Re2CoAl3 intermetallic in P4/mmm, tetragonal by PBEsol+DMFT → Sommerfeld parameter γ 12.198 mJ/(mol K²)
RaFe2Se4 in I4/m by r2SCAN+rVV10 → isochoric molar heat capacity at 50 K 74.2 J/(mol K), isochoric molar heat capacity at 100 K 120.4 J/(mol K), isochoric molar heat capacity at 200 K 155.4 J/(mol K), isochoric molar heat capacity at 298 K 165.2 J/(mol K), isochoric molar heat capacity at 600 K 172.2 J/(mol K), isochoric molar heat capacity at 1000 K 173.6 J/(mol K)
V6CoSi in Pm-3 by r²SCAN → E_hull 30 meV/atom, cohesive energy (E_coh) 4.98 eV per atom, total DOS at the Fermi energy 1.28 per eV per atom, Sommerfeld parameter γ from the bare DOS at EF 24.24 mJ/(mol K²), ρ 6.49 g cm⁻³
CuSn with 4 of 10 Cu atoms replaced by Pt and 2 of 10 Sn atoms by In by r²SCAN → volume change relative to the constituent elements -4.29 %, formation enthalpy ΔHf -0.319 eV/atom, E_hull (compound itself excluded from the hull) 0.018 eV/atom
Y2CuIn8 in P4/mmm by r²SCAN → E_hull 19 meV/atom, cohesive energy (E_coh) 3.23 eV per atom, total DOS at the Fermi energy 0.34 per eV per atom, Sommerfeld parameter γ from the bare DOS at EF 8.9 mJ/(mol K²), ρ 7.40 g cm⁻³
Mo2WB6 in R-3m by PBEsol+DMFT → Sommerfeld parameter γ 8.307 mJ/(mol K²)
NdCrAsO in P4/nmm by r²SCAN → E_hull 16 meV/atom, total DOS at the Fermi energy 0.45 per eV per atom, Sommerfeld parameter γ from the bare DOS at EF 4.28 mJ/(mol K²), ρ 6.57 g cm⁻³, non-4f contribution to the total magnetic moment 0.00 μB per formula unit
manganese chromium telluride (MnCr2Te4) in Fd-3m, cubic by r2SCAN+rVV10 → E_hull 0.0 meV/atom, cohesive energy (E_coh) 3.49 eV per atom, total DOS at the Fermi energy 0.07 per eV per atom, Sommerfeld parameter γ from the bare DOS at EF 1.19 mJ/(mol K²), ρ 5.90 g cm⁻³, formation energy with SOC -0.486 eV per atom
tantalum arsenide (TaAs) in I41md, tetragonal by r²SCAN → V(300 K) 17.45 Å³ per atom, density at 300 K 12.17 g cm⁻³, bulk modulus K0 in the static approximation 186 GPa, bulk modulus (0 K) 184 GPa, bulk modulus (300 K) 182 GPa, isobaric heat capacity at 300 K 47.0 J/(mol K)
chromium gallium carbide (Cr2GaC) in C2/m, monoclinic by PBEsol+DMFT → Sommerfeld parameter γ 27.268 mJ/(mol K²); vs observed: Cr2GaC (Cr2AlC type, P63/mmc): Sommerfeld coefficient = 20.248 mJ/(mol K²) (specific heat)
ferroelectric RDP (RbH2PO4) by r²SCAN → lattice vibrational entropy at 50 K 20.0 J/(mol K), lattice vibrational entropy at 100 K 51.2 J/(mol K), lattice vibrational entropy at 200 K 102.4 J/(mol K), lattice vibrational entropy at 298 K 141.6 J/(mol K), lattice vibrational entropy at 600 K 232.8 J/(mol K), lattice vibrational entropy at 1000 K 316.8 J/(mol K)
titanium aluminum carbide (Ti3AlC4) in Pm-3m, cubic by r2SCAN, harmonic, at constant volume → Cv (r2SCAN, harmonic, T = 298 K) 140.8 J/(mol K)
Cu2GaBSe4 in I-4, tetragonal by r²SCAN → direction-averaged CLTE at 300 K 9.500 ×10⁻⁶ K⁻¹, thermodynamic Grüneisen parameter γth at 300 K 1.194, heat capacity at 300 K under constant pressure 181.60 J/(mol K), third-law entropy at 298.15 K 253.92 J/(mol K)
matlockite-type CaHBr by r2SCAN+rVV10 → lattice vibrational entropy at 50 K 9.0 J/(mol K), lattice vibrational entropy at 100 K 27.9 J/(mol K), lattice vibrational entropy at 200 K 56.7 J/(mol K), lattice vibrational entropy at 298 K 76.5 J/(mol K), lattice vibrational entropy at 600 K 118.5 J/(mol K), lattice vibrational entropy at 1000 K 153.6 J/(mol K)
HfTi2Al3 intermetallic in Cmmm, orthorhombic by r²SCAN → E_hull 38 meV/atom, cohesive energy (E_coh) 4.84 eV per atom, total DOS at the Fermi energy 0.61 per eV per atom, Sommerfeld parameter γ from the bare DOS at EF 8.70 mJ/(mol K²), ρ 5.79 g cm⁻³, formation energy with SOC -0.423 eV per atom
Ag13In5 intermetallic in Pm, monoclinic by r²SCAN → E_hull 39 meV/atom, cohesive energy (E_coh) 2.76 eV per atom, total DOS at the Fermi energy 0.24 per eV per atom, Sommerfeld parameter γ from the bare DOS at EF 10.1 mJ/(mol K²), ρ 9.72 g cm⁻³